Calculated properties

r2SCANh run on Sn2HfO4 (P4_2/mbc) finished: theoretical min. direct gap = 2.766 eV